Q: What does rSCAN give for NiMoTiHf (space group P4mm) (remark: doubtful: it includes the strain energy of another functional's geometry)?
A: The formation enthalpy is -0.26 eV/atom.